formula; space group; case; theory; result
CsInF4·2H2O; C2/c, #15; -; r2SCAN; "modulus of rigidity (G) 10.7 GPa; modulus of elasticity 28.1 GPa; Poisson's ratio (μ) 0.32; crystallographic density Dx 3.71 g/cm³; bulk modulus (K) 23.7 GPa; universal anisotropy index A^U 0.68"
PdGeS3; C2/m, #12; -; r2SCAN+rVV10 shifted to the HSE06 gap; "computed absorption onset energy minus bandgap 0.37 eV; absorption threshold for vertical transitions at α = 10 μm⁻¹ 2.91 eV; 589 nm absorption coefficient due to k-conserving transitions 0.00 per μm; ideal solar cell efficiency η (thickness L = 0.5 μm, direct absorption) 9.1 %"
Mn2AlGaGe2 (manganese aluminum gallium germanide); Imma, #74; -; r2SCAN; net spin moment 0.80 Bohr magnetons per atom
Al6N5P; P31m; +1.2% biaxial strain in the (0001) plane; PBEsol; volume per atom 11.9 A^3/atom
FeIr; C2/m; -; r2SCAN + SOC; "m_orb(Fe) for M ∥ b 0.090 μ_B; orbital moment μL of Fe for spins parallel to [0.23 0 1] 0.079 μ_B; orbital moment μL of Ir for spins parallel to [0.23 0 1] -0.001 μ_B"
CaCrO4(101) on a monoclinic Al2O3(100) substrate; -; -; r2SCAN+rVV10; "work of separation per unit area 0.77 J/m²; shortest interatomic distance across the interface 1.97 Å; interface dipole -1.39 eV"
Li3InAs2; Ibam; -; r2SCAN; "E_hull 58 meV atom⁻¹; E_coh per atom 2.77 eV per atom; crystallographic density Dx 3.95 g/cm³"
Ni2GeB2O6; R-3, #148; -; r2SCAN+U+rVV10; "B/G ratio 2.25; longitudinal sound velocity 6.93 km s⁻¹; transverse speed of sound 3.66 km s⁻¹; average acoustic velocity 4.09 km s⁻¹; Debye temperature (ΘD) 563 K; minimum lattice thermal conductivity 1.7 W/(m·K)"